{"formula": "SnSiO4", "sg": "Pnc2", "xc": "PBEsol", "unit cell volume [Å³]": 117.4, "number of atoms in the cell": 12, "volume per atom [Å³]": 9.781}
{"formula": "RbSc3In3(NO2)F20", "sg": "P1, No. 1", "xc": "r2SCAN", "unit cell volume [Å³]": 462.0, "number of atoms in the cell": 30}
{"formula": "beta-Ga2O3", "sg": "C2/m", "xc": "vdW-DF-cx", "unit cell volume [Å³]": 213.0, "number of atoms in the cell": 20}
{"formula": "ruthenium(VIII) oxide (RuO4)", "sg": "C2/c, No. 15", "xc": "optB86b-vdW", "unit cell volume [Å³]": 308.8, "number of formula units Z": 4}
{"formula": "Sb2In2Se3Te3", "sg": "R3m, No. 160", "xc": "r²SCAN+D3(BJ)", "unit cell volume (hexagonal axes) [Å³]": 869.1, "number of atoms in the cell": 30}
{"formula": "Sr4Zr3TiO12", "sg": "Im-3m, No. 229", "xc": "PBE", "unit cell volume [Å³]": 557.8, "number of atoms in the cell": 40}
{"formula": "Mn2CoSn3", "sg": "Cmmm, No. 65", "xc": "PET-OMat-S (machine-learned potential)", "unit cell volume [Å³]": 221.9, "number of formula units Z": 2, "volume per atom [Å³]": 18.49}
{"formula": "Ti4Ta2C5", "sg": "C2/m, No. 12", "xc": "r2SCAN", "unit cell volume [Å³]": 252.7, "number of atoms in the cell": 22, "volume per atom [Å³]": 11.49}